At the DFT-HSE06 level, cubic strontium titanium oxide (space group Pm-3m) (remark: the highest polar mode's) shows a TO phonon at Γ of 536 cm⁻¹.